DFT results

Crystal, Space group, System, Method, Result
SiTe2, "I4/mcm, No. 140", -, GGA-PBEsol, DOS within ~0.2 eV of E_F 0.467 states/eV per atom
ordered Hf0.5Ti2.5Sn2, "P4/m, No. 83", "(001) biaxial strain, ε = -0.75%", r2SCAN-L, DOS within ~0.2 eV of E_F 0.894 states/eV per atom
Lu2CuO4 (lutetium copper oxide), "I4/mmm, No. 139", -, PBEsol+SOC, DOS within ~0.2 eV of E_F 0.096 states/eV per atom
Y2Pt6B (yttrium platinum boride), "Fm-3m, No. 225", -, LDA, DOS within ~0.2 eV of E_F 0.638 states/eV per atom
ordered Sn0.25Si0.75, "Pmma, No. 51", uniaxial [001] strain of -1%, rSCAN, DOS within ~0.2 eV of E_F 0.087 states/eV per atom
Rh-Sn compound RhSn4, "Ccce, No. 68", "(110) surface, t_film = 11.1 Å", LDA, DOS within ~0.2 eV of E_F 0.438 states/eV per atom
Ti-Nb compound Ti5Nb, "Amm2, No. 38", "(110) surface, t_film = 7.8 Å", r²SCAN, DOS within ~0.2 eV of E_F 1.226 states/eV per atom
Zn-Ni-In compound ZnNi2In, "P63/mmc, No. 194", -, r²SCAN, DOS within ~0.2 eV of E_F 0.548 states/eV per atom
Ti-Cu-Ga-Al compound TiCuGaAl, "Pmmm, No. 47", fixed HfCuGaAl cell, r²SCAN, "DOS within ~0.2 eV of E_F 0.459 states/eV per atom; ⟨v_F⟩ 4.671 10⁵ m/s; Drude ħω_p (rms average over x, y and z) 4.481 eV; bulk resistivity × MFP, directional mean 14.28 10⁻¹⁶ Ω m²"
YBi, Pm-3m, -, rMS-RPBEl, DOS within ~0.2 eV of E_F 1.036 states/eV per atom
Zr2Cu2GeSiSb2, P-4m2, -, MN12-SX, DOS within ~0.2 eV of E_F 0.112 states/eV per atom
AlAsC2Mn4, "P-6m2, No. 187", NSP calculation, GGA-PBEsol, DOS within ~0.2 eV of E_F 1.087 states/eV per atom; ΔE vs. FM start 99.90 meV per Mn atom